With r²SCAN, we obtain for ordered Cd0.5Zn0.5Te (P-4m2) a hole Fröhlich mass of 0.41 m₀ and a Fröhlich-model mass m* of conduction electrons of 0.10 m₀.
Calculations on calcite-type GaBO3 (R-3c) with r²SCAN yield a hole Fröhlich mass of 2.3 m₀ and a Fröhlich-model mass m* of conduction electrons of 0.63 m₀.